Calculated properties

* Al4Ru5Ti3 (space group No. 25): BEEF-vdW (remark: doubtful: it includes the strain energy of another functional's geometry) E_f -0.62 eV/atom
* hexagonal LaCu2(10-11) on top of rhombohedral AgScO2(0001): r2SCAN+rVV10 (remark: this method failed a lab check: work of separation) work of separation 3.74 J m-2
* TmAl3 (space group Pm-3m): r²SCAN C11 183 GPa, C12 39.0 GPa, C44 74.2 GPa
* SnGaCa (space group No. 194): Ziman's formula (on r2SCAN's electron-phonon coupling, with PBEsol's spin-orbit correction) r2SCAN phonon-limited temperature coefficient of resistivity α at 300 K with any correction for spin-orbit coupling 0.352 % per K
* AlSBr (space group No. 29): r2SCAN+rVV10 conduction-band mass along the layers 0.85 m0, electron density-of-states effective mass 4.0 m0, effective density of states in the conduction band at 300 K 2e+20 cm^-3, energy distance from the lowest conduction band to the next 0.00 eV, effective mass of a hole (m*h) 3.0 m0, intralayer hole effective mass 3.0 m0
* IrTiGe (space group No. 187): r2SCAN+SOC V/N 15.0 A^3/atom
* ScInTe3 (space group Cmc21), interstitial In: r2SCAN+rVV10 with HSE06 band edges (remark: further charges may be stable) full width at half maximum of the emission band at 300 K for electron capture at charge +2 0.20 eV
* C14H12S6 (space group No. 15): r2SCAN+rVV10 bulk modulus 13 GPa
* AlMgLa2O6 (space group No. 148): r²SCAN O 2p orbital occupancy per atom 5.0, centroid of the occupied O 2p PDOS (EF = 0) -1.86 eV
* Y2MgRh5Ge2 (space group P4/mbm): r²SCAN CIE L* 79, CIELAB a* 0.00, CIELAB yellow-blue coordinate b* 14, chroma C* 14
* W2ErTbN6 (space group No. 15): r²SCAN CBM effective mass 1.60 m0
* AgRbCsSb (space group No. 40), (001) in-plane biaxial strain of +3%: PET-OMAD-S (machine-learned potential) V/N 40.3 A^3/atom